Compound, Symmetry, Method, Result
Sc3GeTe2, C2/c, r²SCAN, number of electrons in occupied 5s states per Te atom 1.7; occupied Te 5s band center relative to the Fermi level -12.55 eV; number of electrons in occupied 5p states per Te atom 4.7; occupied Te 5p band center relative to the Fermi level -4.21 eV
Al3Au2La, C2/m, r²SCAN, number of electrons in occupied 3p states per Al atom 2.3; occupied Al 3p band center relative to the Fermi level -3.42 eV
LiSrY2B3O9, P321, r²SCAN, number of electrons in occupied 4d states per Y atom 1.1; Y 4d-band center vs. VBM (occupied states) -2.98 eV; number of electrons in occupied 2p states per B atom 1.0; B 2p-band center vs. VBM (occupied states) -4.01 eV; number of electrons in occupied 2p states per O atom 5.0; O 2p-band center vs. VBM (occupied states) -2.40 eV
Ba3Sn13, Amm2, r²SCAN, number of electrons in occupied 5p states per Ba atom 6.0; occupied Ba 5p band center relative to the Fermi level -14.07 eV; number of electrons in occupied 5s states per Sn atom 1.7; occupied Sn 5s band center relative to the Fermi level -6.73 eV; number of electrons in occupied 5p states per Sn atom 2.6; occupied Sn 5p band center relative to the Fermi level -2.76 eV
Al16Ir7Zr6, Fm-3m, r²SCAN, number of electrons in occupied 4d states per Zr atom 3.1; occupied Zr 4d band center relative to the Fermi level -1.82 eV; number of electrons in occupied 5d states per Ir atom 8.2; occupied Ir 5d band center relative to the Fermi level -3.31 eV; number of electrons in occupied 3p states per Al atom 2.2; occupied Al 3p band center relative to the Fermi level -3.85 eV
PtAu6In, Amm2, r²SCAN, number of electrons in occupied 5d states per Pt atom 9.2; occupied Pt 5d band center relative to the Fermi level -2.73 eV; number of electrons in occupied 5d states per Au atom 9.7; occupied Au 5d band center relative to the Fermi level -4.50 eV; number of electrons in occupied 5s states per In atom 1.3; occupied In 5s band center relative to the Fermi level -6.42 eV
CuCoS2O8, P21/c, r2SCAN+U, number of electrons in occupied 3d states per Cu atom 9.2; Cu 3d-band center vs. VBM (occupied states) -1.99 eV; number of electrons in occupied 3d states per Co atom 7.2; Co 3d-band center vs. VBM (occupied states) -2.37 eV; number of electrons in occupied 3p states per S atom 1.2; S 3p-band center vs. VBM (occupied states) -7.02 eV
Sc2O3, R-3c, r²SCAN, number of electrons in occupied 3d states per Sc atom 1.2; Sc 3d-band center vs. VBM (occupied states) -2.11 eV; number of electrons in occupied 2p states per O atom 5.0; O 2p-band center vs. VBM (occupied states) -1.56 eV
In4Rh2Ti5, Pbam, r²SCAN, number of electrons in occupied 5p states per In atom 2.5; occupied In 5p band center relative to the Fermi level -3.25 eV
Ba(AsF6)(BF4), Pnma, r²SCAN, number of electrons in occupied 4p states per As atom 0.9; As 4p-band center vs. VBM (occupied states) -4.77 eV; number of electrons in occupied 2p states per F atom 5.6; F 2p-band center vs. VBM (occupied states) -1.86 eV
AgSb2O6, C2/m, r²SCAN, number of electrons in occupied 2p states per O atom 5.0; O 2p-band center vs. VBM (occupied states) -3.06 eV
C16H15FN4O, P-1, r2SCAN+rVV10, number of electrons in occupied 2p states per C atom 2.6; C 2p-band center vs. VBM (occupied states) -5.49 eV; number of electrons in occupied 1s states per H atom 0.6; H 1s-band center vs. VBM (occupied states) -6.28 eV; number of electrons in occupied 2p states per O atom 4.6; O 2p-band center vs. VBM (occupied states) -3.53 eV
HfYbRbF7, Cmcm, r²SCAN, number of electrons in occupied 4p states per Rb atom 6.0; occupied Rb 4p band center relative to the Fermi level -14.16 eV; number of electrons in occupied 5d states per Yb atom 0.6; occupied Yb 5d band center relative to the Fermi level -9.44 eV; number of electrons in occupied 4f states per Yb atom 13.9; occupied Yb 4f band center relative to the Fermi level -0.20 eV
RuMg2LiH7, P63/mmc, r²SCAN, number of electrons in occupied 4d states per Ru atom 7.9; Ru 4d-band center vs. VBM (occupied states) -1.25 eV; number of electrons in occupied 1s states per H atom 1.4; H 1s-band center vs. VBM (occupied states) -2.87 eV
C14H8AuFeN7, C2/m, r2SCAN+rVV10, number of electrons in occupied 3d states per Fe atom 6.6; Fe 3d-band center vs. VBM (occupied states) -1.14 eV; number of electrons in occupied 5d states per Au atom 9.5; Au 5d-band center vs. VBM (occupied states) -4.00 eV; number of electrons in occupied 2p states per C atom 2.5; C 2p-band center vs. VBM (occupied states) -5.79 eV
Ir3Rh2Co2, C2/m, r²SCAN, number of electrons in occupied 3d states per Co atom 7.7; occupied Co 3d band center relative to the Fermi level -2.62 eV; number of electrons in occupied 4d states per Rh atom 8.2; occupied Rh 4d band center relative to the Fermi level -3.33 eV; number of electrons in occupied 5d states per Ir atom 7.9; occupied Ir 5d band center relative to the Fermi level -3.80 eV
Pd12HfLa3, P4/mmm, r²SCAN, number of electrons in occupied 4d states per Pd atom 9.3; occupied Pd 4d band center relative to the Fermi level -2.91 eV
Ga4Rh2Ru, I4/mmm, r²SCAN, number of electrons in occupied 4p states per Ga atom 2.0; occupied Ga 4p band center relative to the Fermi level -4.42 eV
SnBaP2, C2/c, r2SCAN+rVV10, number of electrons in occupied 5p states per Ba atom 6.0; Ba 5p-band center vs. VBM (occupied states) -13.12 eV; number of electrons in occupied 5s states per Sn atom 1.2; Sn 5s-band center vs. VBM (occupied states) -8.11 eV; number of electrons in occupied 5p states per Sn atom 2.3; number of electrons in occupied 3p states per P atom 4.2
AgRhLa, Pmma, r²SCAN, number of electrons in occupied 4d states per Ag atom 9.8; occupied Ag 4d band center relative to the Fermi level -4.70 eV
VIn3F6, Pnnm, r2SCAN+U, number of electrons in occupied 5s states per In atom 1.6; In 5s-band center vs. VBM (occupied states) -2.63 eV; number of electrons in occupied 5p states per In atom 0.7; In 5p-band center vs. VBM (occupied states) -3.63 eV; number of electrons in occupied 3d states per V atom 2.9; V 3d-band center vs. VBM (occupied states) -2.81 eV
Sn2La3Ca, Ibam, r²SCAN, number of electrons in occupied 5d states per La atom 2.1; occupied La 5d band center relative to the Fermi level -1.44 eV; number of electrons in occupied 4f states per La atom 0.1; occupied La 4f band center relative to the Fermi level -1.06 eV; number of electrons in occupied 5s states per Sn atom 1.4; occupied Sn 5s band center relative to the Fermi level -6.97 eV
Rb4Pu3HfSe8, R-3m, r2SCAN+rVV10, number of electrons in occupied 4p states per Rb atom 6.0; occupied Rb 4p band center relative to the Fermi level -12.56 eV; number of electrons in occupied 6d states per Pu atom 1.9; number of electrons in occupied 5f states per Pu atom 5.5; occupied Pu 5f band center relative to the Fermi level -1.00 eV; number of electrons in occupied 5d states per Hf atom 2.5
Mg6Y5Ca, Immm, r²SCAN, number of electrons in occupied 4d states per Y atom 2.5; occupied Y 4d band center relative to the Fermi level -1.07 eV